Compound & Symmetry & Theory & Remark & Result \\
\hline
trigonal HfPtS$_{2}$Se$_{2}$ & P$\bar{3}$m1 & r²SCAN+D3(BJ) & - & volume of the conventional unit cell 133.8 Å³; number of atoms in the cell 6; volume per atom 22.30 Å³ \\
orthorhombic SmBr$_{3}$ (samarium(III) bromide) & Cmcm & r²SCAN+rVV10 & - & unit cell volume 466.4 Å³; number of formula units Z 4 \\
tetragonal Ca$_{2}$LiGa$_{3}$Al$_{4}$ & P$\bar{4}$m2 & WC & - & conventional cell volume (Z = 1) 199.5 Å³ \\
trigonal CsRb$_{2}$I$_{3}$ & P$\bar{3}$m1 & LDA & - & unit cell volume (6 atoms) 243.3 Å³; volume per atom 40.54 Å³ \\
La3CSn & Pm-3m & r2SCAN & - & unit cell volume (Z = 1) 142.4 Å³; volume per atom 28.48 Å³ \\
tetragonal KVN$_{2}$ & I4$_{1}$/amd & r2SCAN & - & cell volume V (Z = 4) 277.5 Å³; volume per atom 17.34 Å³ \\
cryolite-type Na$_{3}$LuF$_{6}$ & P2$_{1}$/c & PBE & - & unit cell volume (Z = 2) 295.7 Å³; volume per atom 14.78 Å³ \\
YSc2Al2N5 & I4mm & PBEsol & - & volume of the unit cell (Z = 2) 220.2 Å³ \\
cubic BaIr$_{4}$Bi$_{12}$ & Im$\bar{3}$ & r2SCAN & - & cell volume (34 atoms) 951.3 Å³ \\
Mn2Ta2CSi2 & I4/mmm & r2SCAN & doubtful & cell volume V 179.4 Å³; number of formula units Z 2; volume per atom 12.82 Å³ \\
tetragonal ErTiGe & P4/nmm & PBE & - & unit cell volume 124.0 Å³; number of atoms in the cell 6 \\
tetragonal Ti$_{2}$N$_{2}$S & I4/mmm & HSE06 & - & cell volume 164.3 Å³; number of formula units Z 2 \\
monoclinic CsRu(PO$_{4}$)$_{2}$ & C2/m & r2SCAN & - & unit cell volume (Z = 2) 371.0 Å³; volume per atom 15.46 Å³ \\
orthorhombic Ti$_{5}$CN$_{4}$ & Immm & CHGNet 0.3.0 (machine-learned potential) & - & volume of the unit cell (Z = 2) 194.0 Å³ \\
tetragonal Ni$_{8}$Pt$_{8}$B & I4/mmm & r2SCAN & - & unit cell volume (Z = 2) 438.6 Å³ \\
triclinic CuZnMo$_{2}$O$_{8}$ & P1 & r²SCAN+U & - & unit cell volume 515.9 Å³; number of atoms in the cell 36 \\
tavorite lithium iron hydroxyphosphate & - & r²SCAN+U & - & volume of the unit cell 175.3 Å³; number of atoms in the cell 18 \\
monoclinic Ti$_{3}$Hf$_{2}$C$_{2}$N$_{3}$ & Cm & SevenNet-0 (machine-learned potential) & - & volume of the conventional unit cell (Z = 2) 215.4 Å³; volume per atom 10.77 Å³ \\
rhombohedral alite (tricalcium silicate) & - & r2SCAN & - & unit cell volume (hexagonal axes, 81 atoms) 1103 Å³ \\
monoclinic GeSi$_{8}$C & Cm & SevenNet-0 (machine-learned potential) & - & volume of the conventional unit cell 370.8 Å³; number of formula units Z 2 \\
triclinic ScIn$_{2}$AuO$_{6}$ & P$\bar{1}$ & PBEsol & - & unit cell volume 120.6 Å³; number of formula units Z 1 \\
cubic La$_{6}$AlInC$_{2}$ & Fm$\bar{3}$m & N12-SX & - & volume of the conventional unit cell 1160 Å³; number of formula units Z 4; volume per atom 28.99 Å³ \\
CuTe2Br & P21/c & PBE+D3(BJ) & - & cell volume V (Z = 4) 439.8 Å³ \\
monoclinic SrBa$_{2}$YTe$_{4}$ & P2/m & r2SCAN & - & unit-cell volume 302.0 Å³; number of formula units Z 1 \\